DFT results

Al4BP5 (space group I-4m2); GFN1-xTB (tight binding); unit-cell volume (Z = 2) 390.0 Å³
ilmenite CoO3Ti; BLYP; unit-cell volume (hexagonal axes) 321.9 Å³; number of atoms in the cell 30
Ag2LiS4Sb (space group I-4); DFT (LDA); unit cell volume (16 atoms) 349.5 Å³
Br5Cl3HfTi (space group P1); PET-OMAD-S+D3(BJ) (machine-learned potential); unit cell volume 268.3 Å³; number of formula units Z 1